According to r2SCAN+rVV10, PtSn5Se4 in I4/mmm, no. 139 has a CIELAB lightness L* of 83, an a* of 0.00, a b* value of 3 and a C* of 3.
At the r2SCAN+rVV10 level, C19H16FN3O in P-1, no. 2 shows a N 2p electron count per atom (filled states) of 3.1, a nitrogen 2p band centre (filled states only, valence band top at zero) of -4.46 eV, a F 2p electron count per atom (filled states) of 5.3 and a fluorine 2p band centre (filled states only, valence band top at zero) of -5.81 eV.
According to DFT-r2SCAN, CaPdGe2 in Immm, no. 71 has a spectral width of the indefinite-permittivity range of 0.00 eV and a ⟨ε2^inter⟩ (800–2500 nm) of 33.
According to DFT-r2SCAN, Mg4PdAg3 in P4/mmm has a CIELAB lightness L* of 87, an a* of 1, a b* value of -2 and a C* of 3.
According to DFT-r2SCAN, a (11-20)-oriented Pt2PdNi4 surface in R3m, no. 160 (4.0 Å film) has a mean NN distance of 2.450 angstrom, a film thickness measured between the outermost atomic centers of 2.699 angstrom and a closest atom–atom distance of 2.244 angstrom.
At the DFT-r2SCAN level, Sc3IrAl3Si2 in P-62m, no. 189 shows a volume-normalized absorption cross section of a small nanosphere in water (400–700 nm) of 10 μm²/μm³ and a volume-normalized absorption cross section of a small nanosphere in water (700–1350 nm) of 3.7 μm²/μm³.
According to r2SCAN+D3(BJ), a nanosheet of HfZr2Se3Te3 in Cm, no. 8 (1 layer) has an energy of cleavage of 0.34 J m⁻².
At the PET-MAD-S 1.6 (machine-learned potential) level, TiZrSn2Bi2 in P4mm, no. 99 shows a compression modulus of 83 GPa.